DFT results

ZnSnF4 in #2, electrons in the conduction band / r²SCAN + spin-orbit coupling / highest power factor over relaxation time (300 K) 3.7 ×10¹⁰ W/(m K² s) / highest power factor over relaxation time (600 K) 13 ×10¹⁰ W/(m K² s) / highest power factor over relaxation time (900 K) 26 ×10¹⁰ W/(m K² s)
ZnIr2S4 in #227, electrons in the conduction band / r²SCAN + spin-orbit coupling (remark: The undoped crystal's own electrons and holes change the coefficient by 10 μV/K or more up to 10¹⁸ per cm³ at 900 K, and the second set's often at heavier doping and lower temperature too. Those values hang on the gap, and on giving electrons and holes the same relaxation time. r2SCAN usually makes a gap too narrow. HSE06 gives these bands a gap of 2.13 eV) / highest power factor over relaxation time (300 K) 30 ×10¹⁰ W/(m K² s) / highest power factor over relaxation time (600 K) 87 ×10¹⁰ W/(m K² s) / highest power factor over relaxation time (900 K) 140 ×10¹⁰ W/(m K² s)
Ag2HgGeTeSe3 in #8, p-type transport / r²SCAN + spin-orbit coupling (remark: The undoped crystal's own electrons and holes change the coefficient by 10 μV/K or more up to 10¹⁹ per cm³ at 300 K, up to 10²⁰ at 600 K and up to 10²⁰ at 900 K, and the second set's often at heavier doping and lower temperature too. Those values, of which some even have their sign reversed, hang on the gap, and on giving electrons and holes the same relaxation time. r2SCAN usually makes a gap too narrow. HSE06 gives these bands a gap of 0.35 eV) / highest power factor over relaxation time (300 K) 11 ×10¹⁰ W/(m K² s) / highest power factor over relaxation time (600 K) 28 ×10¹⁰ W/(m K² s) / highest power factor over relaxation time (900 K) 42 ×10¹⁰ W/(m K² s)
Ag2CuAsO4 in #1, p-type transport / r²SCAN + spin-orbit coupling (remark: The undoped crystal's own electrons and holes change the coefficient by 10 μV/K or more up to 10¹⁸ per cm³ at 300 K, up to 10²⁰ at 600 K and up to 10²¹ at 900 K, and the second set's often at heavier doping and lower temperature too. Those values, of which some even have their sign reversed, hang on the gap, and on giving electrons and holes the same relaxation time. r2SCAN usually makes a gap too narrow. HSE06 gives these bands a gap of 1.07 eV) / highest power factor over relaxation time (300 K) 11 ×10¹⁰ W/(m K² s) / highest power factor over relaxation time (600 K) 21 ×10¹⁰ W/(m K² s) / highest power factor over relaxation time (900 K) 20 ×10¹⁰ W/(m K² s)
double perovskite Ba2ScNbO6 in #225, electrons in the conduction band / HSE06 + spin-orbit coupling / highest power factor over relaxation time (300 K) 29 ×10¹⁰ W/(m K² s) / highest power factor over relaxation time (600 K) 69 ×10¹⁰ W/(m K² s) / highest power factor over relaxation time (900 K) 110 ×10¹⁰ W/(m K² s)
beta-LiAl in Fd-3m, electrons / HSE06 + spin-orbit coupling / highest power factor over relaxation time (300 K) 12 ×10¹⁰ W/(m K² s) / highest power factor over relaxation time (600 K) 38 ×10¹⁰ W/(m K² s) / highest power factor over relaxation time (900 K) 66 ×10¹⁰ W/(m K² s)
InCl in #63, electrons in the conduction band / HSE06 + spin-orbit coupling / highest power factor over relaxation time (300 K) 9.6 ×10¹⁰ W/(m K² s) / highest power factor over relaxation time (600 K) 27 ×10¹⁰ W/(m K² s) / highest power factor over relaxation time (900 K) 48 ×10¹⁰ W/(m K² s)
Cs3PtH5 in #127, p-type transport / HSE06 + spin-orbit coupling / highest power factor over relaxation time (600 K) 9.9 ×10¹⁰ W/(m K² s) / highest power factor over relaxation time (900 K) 17 ×10¹⁰ W/(m K² s)
KZnAs in #194, electrons in the conduction band / r²SCAN + spin-orbit coupling / highest power factor over relaxation time (with a coefficient of at least 100 microvolt per K, 300 K) 1.6 ×10¹⁰ W/(m K² s) / highest power factor over relaxation time (with a coefficient of at least 100 microvolt per K, 600 K) 4.5 ×10¹⁰ W/(m K² s)
BaSrYNbO6 in #2, electrons in the conduction band / HSE06 + spin-orbit coupling / highest power factor over relaxation time (300 K) 20 ×10¹⁰ W/(m K² s) / highest power factor over relaxation time (600 K) 53 ×10¹⁰ W/(m K² s) / highest power factor over relaxation time (900 K) 82 ×10¹⁰ W/(m K² s)
CaAuBi in #216, electrons in the conduction band / r²SCAN + spin-orbit coupling (remark: The undoped crystal's own electrons and holes change the coefficient by 10 μV/K or more up to 10²⁰ per cm³ at 300 K, up to 10²⁰ at 600 K and up to 10²¹ at 900 K, and the second set's often at heavier doping and lower temperature too. Those values hang on the overlap, and on giving electrons and holes the same relaxation time. r2SCAN can close a real gap. HSE06 gives these bands no gap) / highest power factor over relaxation time (300 K) 7.5 ×10¹⁰ W/(m K² s) / highest power factor over relaxation time (600 K) 22 ×10¹⁰ W/(m K² s) / highest power factor over relaxation time (900 K) 44 ×10¹⁰ W/(m K² s)
AgIn(SeO4)2 in C2/m, electrons / HSE06 + spin-orbit coupling / highest power factor over relaxation time (300 K) 2.7 ×10¹⁰ W/(m K² s) / highest power factor over relaxation time (600 K) 7.5 ×10¹⁰ W/(m K² s) / highest power factor over relaxation time (900 K) 13 ×10¹⁰ W/(m K² s)
monoclinic Sc2O3, p-type transport / HSE06 + spin-orbit coupling / highest power factor over relaxation time (with a coefficient of at least 100 microvolt per K, 300 K) 9.1 ×10¹⁰ W/(m K² s)
CsAlBr4 in #62, p-type transport / HSE06 + spin-orbit coupling / highest power factor over relaxation time (300 K) 6.2 ×10¹⁰ W/(m K² s) / highest power factor over relaxation time (600 K) 8.4 ×10¹⁰ W/(m K² s) / highest power factor over relaxation time (900 K) 9.2 ×10¹⁰ W/(m K² s)
MgZnSnSe4 in I-4, holes / r²SCAN + spin-orbit coupling / highest power factor over relaxation time (with a coefficient of at least 100 microvolt per K, 300 K) 9.1 ×10¹⁰ W/(m K² s)
TeSe2 in #4, p-type transport / HSE06 + spin-orbit coupling / highest power factor over relaxation time (300 K) 11 ×10¹⁰ W/(m K² s) / highest power factor over relaxation time (600 K) 29 ×10¹⁰ W/(m K² s) / highest power factor over relaxation time (900 K) 45 ×10¹⁰ W/(m K² s)